Simulation summary

Formula & Space group & Method & Magnetic moment [μB per atom] \\
\hline
GaAl11O17 & P63/mmc & r2SCAN meta-GGA & 0.00 \\
Rb$_{2}$Hg$_{3}$ZnF$_{12}$ & R$\bar{3}$m & r2SCAN meta-GGA & 0.00 \\
Cs$_{3}$Sc$_{2}$NpSe$_{6}$ & C2/m & r2SCAN+rVV10 & 0.00 \\
Ba$_{2}$Sr$_{2}$BiSbTe & P2$_{1}$2$_{1}$2$_{1}$ & optB86b-vdW & 0.00 \\